L12 ScAl3 by r²SCAN -> isobaric heat capacity at room temperature 90.8 J/(mol K), specific heat (300 K) 0.722 kJ/(kg K), molar electronic heat capacity Ce 0.8 J/(mol K)
body-centered cubic Nb by r²SCAN -> isobaric heat capacity at room temperature 25.3 J/(mol K), specific heat (300 K) 0.272 kJ/(kg K), molar electronic heat capacity Ce 1.0 J/(mol K); vs expt.: heat capacity 5.95 cal/(mol K) (A2, 298 K)
orthorhombic HfGe2 [Cmcm, No. 63] by r²SCAN -> isobaric heat capacity at room temperature 72.9 J/(mol K), specific heat (300 K) 0.225 kJ/(kg K), molar electronic heat capacity Ce 0.6 J/(mol K)
tetragonal Mn5B3 [I4/mcm, No. 140] by r²SCAN -> isobaric heat capacity at room temperature 158.4 J/(mol K), specific heat (300 K) 0.515 kJ/(kg K), molar electronic heat capacity Ce 2.4 J/(mol K)